Computed values

Ba3O9Ru2Sc [#164]
functional: r2SCAN meta-GGA
unit cell volume: 199.3 Å³
number of atoms in the cell: 15

Ti2Zr [#63]
functional: r2SCAN meta-GGA
unit cell volume (12 atoms): 232.7 Å³

C7H14BrNO [#2]
functional: r2SCAN+rVV10
unit cell volume (48 atoms): 433.0 Å³

AgIrPt2 [#12]
functional: SevenNet-l3i5 (machine-learned potential)
unit cell volume: 127.1 Å³
number of formula units Z: 2